orthorhombic ordered Ga$_{0.5}$In$_{0.5}$Sb (C222, orthorhombic) / DFT (LDA) / N(E) within ~0.2 eV of E$_F$: 0.391 states/eV per atom / mean Fermi velocity ⟨v$_F$⟩: 10.69 10⁵ m/s / directionally averaged bare plasma frequency: 7.447 eV / orientationally averaged ρλ figure of merit: 10.97 10⁻¹⁶ Ω m²
Heusler SnAg$_2$Li (Fm$\bar{3}$m, cubic) / LAK / N(E) within ~0.2 eV of E$_F$: 0.248 states/eV per atom / mean Fermi velocity ⟨v$_F$⟩: 11.46 10⁵ m/s